Calculated properties

compound & symmetry & method & result \\
\hline
La3Pd2Au3 & Cmcm & r²SCAN & conventional cell volume 770.6 Å³; number of atoms in the cell 32 \\
BaZrCl6 & R-3 & r2SCAN+rVV10 & conventional cell volume (hexagonal axes, Z = 3) 711.6 Å³; volume per atom 29.65 Å³ \\
HfMoS4 & Cm & PBE+D3(BJ) & conventional cell volume 227.8 Å³; number of atoms in the cell 12 \\
ZnHgTe2 & P-4m2 & r2SCAN+D3(BJ)-ATM & conventional cell volume 125.6 Å³; number of formula units Z 1; volume per atom 31.39 Å³ \\